compound & space group & method & cell volume V (Z = 2) [Å³] \\
\hline
K2SnSeTe & P21/m & PET-OMat-S (machine-learned potential) & 408.4 \\